r²SCAN+U gives Cs3UCl7 (Cm) a conventional cell volume of 847.2 Å³, a number of atoms in the cell of 22 and a volume per atom of 38.51 Å³. PBEsol predicts that K2AgGaCl6 (Fm-3m) has a conventional cell volume (40 atoms) of 994.0 Å³. PET-MAD-S 1.6 (machine-learned potential) predicts that Li2SnF6 (lithium hexafluorostannate) (C2/m) has a conventional cell volume of 190.7 Å³ and a number of formula units Z of 2. PBEsol predicts that TiV3Cr8 (P-4m2) has a conventional cell volume (12 atoms) of 148.0 Å³ and a volume per atom of 12.33 Å³.